Calculated properties

Within r2SCAN, F8 Lu1 Np1 (P422) (remark: the magnetic order is undecided) is found to have a total spin moment per formula unit of 2.0 μB.
cubic perovskite BaRuO3 (Pm-3m) was studied in PBE, where its magnetic moment per formula unit equals 2.08 μB.
Within PBEsol+SOC, Co4 Ti3 (I4/mmm) (remark: another spin order may be lower) is found to have a magnetic moment of 5.0 μB per formula unit.
Co1 Mn1 Pd2 (I4/mmm) was studied in r2SCAN (remark: another spin order may be lower), where its magnetic moment per formula unit equals 6.47 μB.
Within r2SCAN, Ni3P (I-4) is found to have a net moment of 0.00 μB/formula unit.
Fe4 S3 (Pmma) was studied in r2SCAN+rVV10, where its total magnetic moment equals 0.00 μB/formula unit.
Within PBEsol, Al2 Bi1 O6 Ti1 (R3) (remark: another spin order may be lower) is found to have a net magnetic moment per formula unit of 1.0 μB.
C14H20CoN18S2 (P-1) was studied in r2SCAN+rVV10, where its total spin moment equals 3.00 μB/formula unit.